[r²SCAN] SrFe4Sb12 [Im-3]: mean Bader charge (Sr) = 1.38 e, mean Bader charge (Fe) = 0.01 e, mean Bader charge (Sb) = -0.12 e
[r²SCAN] SnSc4C2Sb [No. 187]: mean Bader charge (Sc) = 1.65 e, mean Bader charge (Sn) = -1.08 e, mean Bader charge (C) = -2.25 e, mean Bader charge (Sb) = -1.02 e
[r²SCAN] Ga2Pd4MnCr [No. 123]: mean Bader charge (Cr) = 0.88 e, mean Bader charge (Mn) = 0.89 e, mean Bader charge (Pd) = -0.63 e, mean Bader charge (Ga) = 0.38 e
[r²SCAN] Pt3IrY2Si4 [No. 115]: mean Bader charge (Y) = 1.80 e, mean Bader charge (Ir) = -1.38 e, mean Bader charge (Pt) = -2.07 e, mean Bader charge (Si) = 0.99 e
[r²SCAN] OsVLiGe [No. 216]: mean Bader charge (Li) = 0.84 e, mean Bader charge (V) = 1.02 e, mean Bader charge (Os) = -1.58 e, mean Bader charge (Ge) = -0.27 e
[r²SCAN] PtCoFe2N [No. 123]: mean Bader charge (Fe) = 0.95 e, mean Bader charge (Co) = 0.62 e, mean Bader charge (Pt) = -1.06 e, mean Bader charge (N) = -1.46 e
[r²SCAN] Ga13Rh2 [No. 2]: mean Bader charge (Rh) = -0.91 e, mean Bader charge (Ga) = 0.14 e
[r²SCAN+rVV10] Al2Sr3As4 [No. 58]: mean Bader charge (Sr) = 1.43 e, mean Bader charge (Al) = 1.96 e, mean Bader charge (As) = -2.05 e